Within r2SCAN+rVV10 shifted to the HSE06 gap, RhPoCl [C2/m] is found to have a refractive index in the long-wavelength limit of 3.30, an ε∞ of 10.9, a n(589 nm) of 4.44, a birefringence in the long-wavelength limit of 0.516, a birefringence Δn at 589 nm of 1.096 and a direct absorption onset at α = 1 μm⁻¹ of 1.68 eV. Within r2SCAN shifted to the HSE06 gap, Cs5ReO6 [C2/m, monoclinic] is found to have a refractive index in the long-wavelength limit of 1.99, an ε∞ of 3.96, a n(589 nm) of 2.07, a birefringence in the long-wavelength limit of 0.033, a birefringence Δn at 589 nm of 0.041 and a constringence of 16. Within r2SCAN+rVV10 shifted to the HSE06 gap, alpha-Bi2O2(SeO3) [Aem2, orthorhombic] is found to have a refractive index in the long-wavelength limit of 2.18, an ε∞ of 4.75, a n(589 nm) of 2.25, a birefringence in the long-wavelength limit of 0.065, a birefringence Δn at 589 nm of 0.074 and a constringence of 23. TlSrIO6 [P312, trigonal] was studied in r2SCAN shifted to the HSE06 gap, where its refractive index in the long-wavelength limit equals 1.87, its ε∞ equals 3.51, its n(589 nm) equals 1.92, its birefringence in the long-wavelength limit equals 0.089, its birefringence Δn at 589 nm equals 0.097 and its constringence equals 29. Within r2SCAN shifted to the HSE06 gap, CsCuGaF6 [Imma, orthorhombic] is found to have a refractive index in the long-wavelength limit of 1.46, an ε∞ of 2.13, a n(589 nm) of 1.47, a birefringence in the long-wavelength limit of 0.041, a birefringence Δn at 589 nm of 0.045 and a constringence of 83. SrSnSiO5 [C2/c, monoclinic] was studied in r2SCAN shifted to the HSE06 gap, where its refractive index in the long-wavelength limit equals 1.75, its ε∞ equals 3.05, its n(589 nm) equals 1.77, its birefringence in the long-wavelength limit equals 0.038, its birefringence Δn at 589 nm equals 0.039 and its constringence equals 57. Rb3CaMn2Cl9 [P-3m1, trigonal] was studied in r2SCAN+U+rVV10 shifted to the HSE06 gap, where its refractive index in the long-wavelength limit equals 1.70, its ε∞ equals 2.88, its n(589 nm) equals 1.72, its birefringence in the long-wavelength limit equals 0.000, its birefringence Δn at 589 nm equals 0.000 and its constringence equals 43. AsS2 [P-1, triclinic] was studied in r2SCAN+rVV10 shifted to the HSE06 gap, where its refractive index in the long-wavelength limit equals 2.83, its ε∞ equals 8.01, its n(589 nm) equals 3.19, its birefringence in the long-wavelength limit equals 0.499, its birefringence Δn at 589 nm equals 0.820 and its direct absorption onset at α = 1 μm⁻¹ equals 2.49 eV. Rb4PtP2 [R-3m, rhombohedral] was studied in r2SCAN+rVV10 shifted to the HSE06 gap, where its refractive index in the long-wavelength limit equals 2.49, its ε∞ equals 6.22, its birefringence in the long-wavelength limit equals 0.988, its birefringence Δn at 589 nm equals 5.744 and its direct absorption onset at α = 1 μm⁻¹ equals 1.10 eV. RbP7 [Pbcm, orthorhombic] was studied in r2SCAN+rVV10 shifted to the HSE06 gap, where its refractive index in the long-wavelength limit equals 2.66, its ε∞ equals 7.06, its n(589 nm) equals 2.91, its birefringence in the long-wavelength limit equals 0.183, its birefringence Δn at 589 nm equals 0.302 and its direct absorption onset at α = 1 μm⁻¹ equals 2.57 eV. AgGa(SO4)2 [C2/m, monoclinic] was studied in r2SCAN shifted to the HSE06 gap, where its refractive index in the long-wavelength limit equals 1.67, its ε∞ equals 2.80, its n(589 nm) equals 1.69, its birefringence in the long-wavelength limit equals 0.030, its birefringence Δn at 589 nm equals 0.032 and its constringence equals 70. BeAl2Se4 [I-4, tetragonal] was studied in r2SCAN shifted to the HSE06 gap, where its refractive index in the long-wavelength limit equals 2.36, its ε∞ equals 5.59, its n(589 nm) equals 2.47, its birefringence in the long-wavelength limit equals 0.002, its birefringence Δn at 589 nm equals 0.000 and its constringence equals 18.